| Formula | Space group | Method | Result |
|---|---|---|---|
| MgPd$_2$In$_2$ | P$\bar{3}$m1, trigonal | r²SCAN | ΔE$_{hull}$ 0.0 meV per atom; cohesive energy per atom 3.56 eV per atom; DOS at the Fermi level 0.32 per eV per atom; band-structure Sommerfeld coefficient γ$_{band}$ 3.85 mJ/(mol K²); theoretical density 8.03 g/cc |
| Rh$_4$AgGa$_5$ | P4/mmm, tetragonal | r²SCAN | ΔE$_{hull}$ 76 meV per atom; cohesive energy per atom 4.42 eV per atom; DOS at the Fermi level 0.33 per eV per atom; band-structure Sommerfeld coefficient γ$_{band}$ 7.9 mJ/(mol K²); theoretical density 10.14 g/cc |
| FePt$_5$As | P4/mmm, tetragonal | r²SCAN | ΔE$_{hull}$ 18 meV per atom; cohesive energy per atom 5.43 eV per atom; DOS at the Fermi level 0.23 per eV per atom; band-structure Sommerfeld coefficient γ$_{band}$ 3.78 mJ/(mol K²); theoretical density 16.79 g/cc; heat of formation with spin-orbit effects included -0.262 eV per atom |
| Sr$_2$AgBi$_2$ | C2/m, monoclinic | r²SCAN+rVV10 | ΔE$_{hull}$ 71 meV per atom; cohesive energy per atom 3.20 eV per atom; DOS at the Fermi level 0.14 per eV per atom; band-structure Sommerfeld coefficient γ$_{band}$ 1.65 mJ/(mol K²); theoretical density 7.28 g/cc; heat of formation with spin-orbit effects included -0.752 eV per atom |
| Ba2Ca3Ag2 | C2/m | r²SCAN | ΔE$_{hull}$ 31 meV per atom; cohesive energy per atom 2.46 eV per atom; DOS at the Fermi level 0.74 per eV per atom; band-structure Sommerfeld coefficient γ$_{band}$ 12.25 mJ/(mol K²); theoretical density 3.73 g/cc |
| Sr2Pd2Pt | Immm | r²SCAN | ΔE$_{hull}$ 39 meV per atom; cohesive energy per atom 4.21 eV per atom; DOS at the Fermi level 0.28 per eV per atom; band-structure Sommerfeld coefficient γ$_{band}$ 3.35 mJ/(mol K²); theoretical density 8.38 g/cc; heat of formation with spin-orbit effects included -0.700 eV per atom |
| HfZr$_2$In | P4/mmm, tetragonal | r²SCAN | ΔE$_{hull}$ 50 meV per atom; cohesive energy per atom 5.25 eV per atom; DOS at the Fermi level 0.91 per eV per atom; band-structure Sommerfeld coefficient γ$_{band}$ 8.56 mJ/(mol K²); theoretical density 8.70 g/cc; heat of formation with spin-orbit effects included -0.217 eV per atom |
| Gd$_2$Ir$_3$Al$_9$ | Cmcm, orthorhombic | r²SCAN | ΔE$_{hull}$ 0.0 meV per atom; cohesive energy per atom 5.33 eV per atom; DOS at the Fermi level 0.31 per eV per atom; band-structure Sommerfeld coefficient γ$_{band}$ 10.1 mJ/(mol K²); theoretical density 8.07 g/cc; heat of formation with spin-orbit effects included -0.918 eV per atom |
| ScTiAl2 | P4/mmm | r²SCAN | ΔE$_{hull}$ 25 meV per atom; cohesive energy per atom 4.41 eV per atom; DOS at the Fermi level 0.78 per eV per atom; band-structure Sommerfeld coefficient γ$_{band}$ 7.32 mJ/(mol K²); theoretical density 3.46 g/cc |
| ZrNbMn | Imma, orthorhombic | r²SCAN | ΔE$_{hull}$ 44 meV per atom; cohesive energy per atom 5.16 eV per atom; DOS at the Fermi level 0.62 per eV per atom; band-structure Sommerfeld coefficient γ$_{band}$ 4.41 mJ/(mol K²); theoretical density 7.23 g/cc |
| Cu$_6$Zn$_3$Si | P2$_1$/m, monoclinic | r²SCAN | ΔE$_{hull}$ 49 meV per atom; cohesive energy per atom 3.30 eV per atom; DOS at the Fermi level 0.26 per eV per atom; band-structure Sommerfeld coefficient γ$_{band}$ 6.0 mJ/(mol K²); theoretical density 8.25 g/cc |
| Sc$_8$RuSn$_2$ | Immm, orthorhombic | r²SCAN | ΔE$_{hull}$ 41 meV per atom; cohesive energy per atom 4.56 eV per atom; DOS at the Fermi level 0.74 per eV per atom; band-structure Sommerfeld coefficient γ$_{band}$ 19.2 mJ/(mol K²); theoretical density 4.73 g/cc; heat of formation with spin-orbit effects included -0.468 eV per atom |
| BaLaPd$_4$In$_2$ | P$\bar{6}$m2, hexagonal | r²SCAN | ΔE$_{hull}$ 14 meV per atom; cohesive energy per atom 4.16 eV per atom; DOS at the Fermi level 0.44 per eV per atom; band-structure Sommerfeld coefficient γ$_{band}$ 8.40 mJ/(mol K²); theoretical density 8.07 g/cc |
| SrAuAl$_2$ | Cmcm, orthorhombic | r²SCAN | ΔE$_{hull}$ 16 meV per atom; cohesive energy per atom 3.68 eV per atom; DOS at the Fermi level 0.36 per eV per atom; band-structure Sommerfeld coefficient γ$_{band}$ 3.36 mJ/(mol K²); theoretical density 6.11 g/cc; heat of formation with spin-orbit effects included -0.603 eV per atom |
| ZrCuSn | Pnma | r²SCAN | ΔE$_{hull}$ 0.0 meV per atom; cohesive energy per atom 4.71 eV per atom; DOS at the Fermi level 0.38 per eV per atom; band-structure Sommerfeld coefficient γ$_{band}$ 2.73 mJ/(mol K²); theoretical density 8.12 g/cc; heat of formation with spin-orbit effects included -0.433 eV per atom |
| Pd$_2$PtAgB | P4/mmm, tetragonal | r²SCAN | ΔE$_{hull}$ 50 meV per atom; cohesive energy per atom 4.77 eV per atom; DOS at the Fermi level 0.10 per eV per atom; band-structure Sommerfeld coefficient γ$_{band}$ 1.20 mJ/(mol K²); theoretical density 12.08 g/cc; heat of formation with spin-orbit effects included -0.174 eV per atom |